Simulation summary

Q: What does r2SCAN give for zinc-blende BePo [F-43m]?
A: The bulk modulus K is 51 GPa.

Q: What does PBEsol give for monoclinic CsRbPbZn2S4 [Cm]?
A: The bulk modulus K is 30 GPa.